First-principles data

* MgCu2Te2 in R-3m: PET-OMAD-S (machine-learned potential) unit cell volume (hexagonal axes, Z = 3) 323.0 Å³
* KInO2 in P6_3/mmc: r2SCAN+D3(BJ)-ATM volume of the unit cell (Z = 2) 114.6 Å³